Simulation summary

## CrB-type vanadium monoboride, at a temperature of 300 K
DFT-r2SCAN results
third-order force as a percentage of the second-order force for classical thermal displacements: 10
four-phonon share of heat-carrying phonon scattering in per cent: 1
wave-like tunneling share of κL in percent: 0.00

## triclinic Rb2CuCr4O14·2H2O (#2)
DFT-r2SCAN results
separation of the two highest valence bands in the VBM spin channel: 0.62 eV
depth of the opposite-spin valence-band top below the VBM: 0.31 eV

## CsBrCl2 (R-3m)
PET-MAD-S 1.6 (machine-learned potential) results
softest optical mode frequency at q = 0 (negative if unstable): 56.42 cm⁻¹

## LiZrRhGe (F-43m)
PET-OMAD-S (machine-learned potential) results
softest optical mode frequency at q = 0 (negative if unstable): 171.6 cm⁻¹

## Li2GeO3 (Cmc21)
DFT (LDA) results
remark: the highest of several in any direction
νLO(Γ): 899 cm⁻¹

## InI (Cmcm)
DFT-HSE06 results
calculated E_gap: 1.41 eV

## tetragonal Ni3Pt4Si (#139)
DFT-r2SCAN results
principal EFG component Vzz at the Si site: -0.88 ×10²¹ V/m²
asymmetry parameter of the electric field gradient at Si: 0.00

## BaHfF6 (Cmme), F vacancy, site 16o at 0.19 0.13 0.75
DD-RSH-CAM results
remark: further charges may be stable
(+/0) donor level above the valence band: 11.08 eV
(+/0) donor level below the conduction band: 2.18 eV
(0/−) acceptor level above the valence band: 11.15 eV
(0/−) acceptor level below the conduction band: 2.11 eV

## Tl2AsBi (I-42d)
r²SCAN+rVV10 results
DOS near EF (about ±0.2 eV): 0.136 states/eV per atom

## alpha-quartz silica (#154), nearest-neighbor N_O–N_O pair
PBE0 results
remark: the host may rearrange around N_O–N_O(+2)
(2+/+) double donor level above the valence band: 1.24 eV

## triclinic C16H20AuN4NaO4S6 (#2)
r²SCAN+rVV10 results
energy separation between the two highest valence bands: 0.35 eV

## HfB2 on ZnTe(110)
r²SCAN with HSE06 band edges results
remark: this method failed a lab check: a barrier's change between two contacts on one III–V crystal; this method failed a lab check: a barrier's change between two nitrides or other such compounds on Si or Ge
n-SBH: 0.66 eV
p-SBH: 1.30 eV

## triclinic C17H10FN3O2 (#2)
DFT-HSE06 results
calculated direct gap Eg^dir: 3.10 eV
calculated band gap with SOC: 3.10 eV

## tetragonal Mo4Ru2NiAl9 (#99), in the Ti4Ru2NiAl9 lattice
HSE12s results
calculated E_gap: 0.00 eV

## (1 1 0) tetragonal Hf4ZrRh surface (#123), slab thickness = 4.5 Å
DFT-PBEsol results
DOS near EF (about ±0.2 eV): 1.056 states/eV per atom

## monoclinic CaSn2GeTe4 (#10)
r²SCAN+rVV10 results
remark: has imaginary modes; without LO-TO splitting
highest-frequency Γ mode without LO–TO splitting: 192 cm⁻¹

## rhombohedral RbCrSe2 (#160), at a temperature of 600 K
DFT-r2SCAN results
phonon frequency at 50% of cumulative κ_lat (grain size 100 nm): 72 cm⁻¹
phonon frequency at 90% of cumulative κ_lat (grain size 100 nm): 133 cm⁻¹

## rhombohedral Sc4IrZn2Ga (#166)
DFT-r2SCAN results
shear modulus μ: 54.8 GPa
elastic modulus (E): 140 GPa
ν: 0.27
density: 6.64 g/cc
modulus of hydrostatic compression: 103 GPa
universal anisotropy: 1.1

## Ca2CoNi3 (C2/m), +3.6% uniaxial strain along [010]
DFT-PBEsol results
average volume per atom: 14.9 Å^3/atom

## zinc-blende ZnS (F-43m), Al on Zn's site next to Cl on S's site
DFT-r2SCAN results
remark: the host may rearrange around Al_Zn–Cl_S(0)
metastable (+/0) donor level above the valence band: 2.11 eV

## tetragonal SrAg2Si2 (#139)
DFT-r2SCAN results
plasma energy ħω_p along a: 5.0 eV
plasma frequency ωp along c: 6.0 eV

## tetragonal Ti2Ni2RhIrAl2 (#115)
DFT-r2SCAN results
principal EFG component Vzz at the Ti site: 0.82 ×10²¹ V/m²
asymmetry parameter of the electric field gradient at Ti: 0.89
Ti quadrupolar coupling magnitude: 4.92 MHz
highest nuclear quadrupole resonance frequency of titanium: 0.963 MHz
principal EFG component Vzz at the Rh site: -0.48 ×10²¹ V/m²
asymmetry parameter of the electric field gradient at Rh: 0.69

## amorphous Hf0.9Y0.1O1.95 on 4H-SiC
r²SCAN with hybrid band edges results
remark: a learned potential made the glass; this method failed a lab check: barrier for electrons
CBO (Hf0.9Y0.1O1.95 − 4H-SiC): 0.918 eV

## CuAu-I ordered InGaAs2, nearest-neighbor Te_As–Si_In pair, long-range-ordered alloy
DFT-r2SCAN results
pair binding energy (energy cost of separating the pair) for (Si_In–Te_As)•• formed from Si_In• + Te_As•: -0.42 eV

## EuPt2 (Fd-3m)
DFT-PBEsol results
electron-phonon coupling strength in the minority spin channel: 0.67
minority-spin transport electron-phonon coupling constant: 0.69

## NaAgCdPbO4 (I-4)
BEEF-vdW results
average volume per atom: 17.9 Å^3/atom

## hexagonal Mo2GaB (#194)
DFT-r2SCAN results
bare conduction-electron plasma energy Ep: 4.09 eV
minimum principal-axis bare plasma energy ħω_p,min: 3.40 eV
lowest plasmon energy ħω_pl: 21.76 eV
solar-weighted absorptance of an optically thick sample: 50 %
T_lum (film thickness 10 nm): 28 %
spectral extent of optical hyperbolicity: 0.01 eV

## orthorhombic NbN2F5 (#44)
r²SCAN+rVV10 results
density: 2.80 g/cc

## NiFeCrO4 spinel (#91)
r²SCAN+U results
magnetization M: 0.00 μB/atom
measured: NiFeCrO4 (spinel, Fd-3m): saturation moment per atom = 0.086 μB

## monoclinic Zn4AsPN6 (#8), +1% biaxial strain parallel to (010)
DFT-r2SCAN results
calculated lowest direct bandgap: 2.734 eV

## triclinic SnHfSiGeO7 (#1), under uniaxial strain of -1.2% in the [001] direction
DFT-r2SCAN results
calculated lowest direct bandgap: 3.436 eV

## tetragonal Si2BP (#122)
DFT-HSE06 results
average volume per atom: 15.1 Å^3/atom